Simulation summary

Formula, Symmetry, Case, Theory, Result
SrNi2Al9, #191, "Va_Al (q = 0) (2-fold site), 24-atom supercell, elemental reference states", PET-OMat-S (machine-learned potential), formation energy 1.01 eV
pyrite-type FeSe2, -, 600 K, DFT (r2SCAN), upper cut-off frequency enclosing 50% of the integrated spectral thermal conductivity κ(ω) 113 cm⁻¹; upper cut-off frequency enclosing 90% of the integrated spectral thermal conductivity κ(ω) 206 cm⁻¹